{"compound": "MnVP2O10H2", "space_group": "P-1", "method": "DFT-HSE06", "largest magnitude of the magnetisation integrated over one Mn-centred atomic sphere [μB]": 2.63, "largest magnitude of the magnetisation integrated over one V-centred atomic sphere [μB]": 0.80}